r²SCAN+rVV10 run on Bi₄Au₄Ba in P4₂/nmc finished: ε1 at 633 nm = -2.3, imaginary part of the relative permittivity at 633 nm = 29
r2SCAN run on ZnCo₂Zr in P4/mmm finished: CIE L* = 79, a* = 0.00, CIELAB b* (+ yellow, − blue) = 1, chroma C* = 1
HSE06 run on Ag₂LiPO₄ in I4̄ finished: computed smallest direct gap = 3.43 eV, computed band-gap energy (incl. SOC) = 2.75 eV
r²SCAN+U run on Fe₄Li₈O₁₁ in P1 finished: number of electrons in occupied 3d states per Fe atom = 5.7, iron 3d band centre (filled states only, valence band top at zero) = -5.60 eV, number of electrons in occupied 2p states per O atom = 5.2, oxygen 2p band centre (filled states only, valence band top at zero) = -2.70 eV
r2SCAN run on ZnCd₂MgTe₄ in R3m finished: lowest zone-center optical phonon frequency (negative if imaginary) = 25.40 cm⁻¹, average high-frequency dielectric constant = 6.867, orientationally averaged refractive index in the long-wavelength limit = 2.620
PBEsol run on HfTaNbC2 in Imm2, +1% biaxial strain in the (001) plane finished: lowest zone-center optical phonon frequency (negative if imaginary) = 122.8 cm⁻¹
r2SCAN run on TbNi4B in P6/mmm finished: average volume per atom = 12.1 Å³/atom
r²SCAN + spin-orbit coupling run on lithium hydrogen fluoride in R3̄m, n-type carriers finished: thermoelectric power at 600 K and a carrier density of 1e+18 cm⁻³ = -546 μV/K, thermoelectric power at 600 K and a carrier density of 1e+19 cm⁻³ = -349 μV/K, thermoelectric power at 600 K and a carrier density of 1e+20 cm⁻³ = -165 μV/K, thermoelectric power at 600 K and a carrier density of 1e+21 cm⁻³ = -47 μV/K
r²SCAN with HSE06 band edges run on rhodium diarsenide in P2₁/c, substitutional O on the As site, at (0.16, 0.13, 0.82), Wyckoff 4e, for the growth condition that minimizes the defect's E_f (remark: further charges may be stable) finished: formation energy at the VBM for charge state +1 = 1.44 eV, formation energy at the VBM for charge state 0 = 1.72 eV, formation energy at the VBM for charge state -1 = 1.98 eV
r2SCAN run on Mg3CoPd2Sn3 in P-62m finished: average volume per atom = 18.0 Å³/atom
HSE06 run on LaCu₀.₁₂₅Ga₀.₈₇₅O₃ in R3̄c, substitutionally disordered alloy finished: computed VBM–CBM gap = 2.68 eV
r2SCAN run on Ru₂CaGe₂ in I4/mmm finished: density = 7.13 g/cm3, energy above the convex hull of competing phases = -78 meV atom⁻¹, cohesive energy = 5.05 eV atom⁻¹, total DOS at the Fermi energy = 0.38 per eV per atom